Calculated properties

Within r2SCAN+rVV10, InGaSb₂ [I-42d] is found to have a total magnetic moment of 0.00 μB/formula unit. CsLiF₂ [Fd-3m] was studied in DFT (r2SCAN), where its total magnetic moment equals 0.00 μB/formula unit. Within RPBE, CoCu [P6₃/mmc] (remark: another spin order may be lower) is found to have a total magnetic moment of 1.51 μB/formula unit. Li₂MnNb₃O₈ [R3m] was studied in DFT (PBEsol) (remark: another spin order may be lower), where its total magnetic moment equals 2.05 μB/formula unit. Within DFT (PBEsol), KMg2Zn2P3 [R-3m] is found to have a total magnetic moment of 0.00 μB/formula unit. Fe₆Al₉Ge [P4mm] was studied in DFT (r2SCAN), where its total magnetic moment equals 0.00 μB/formula unit.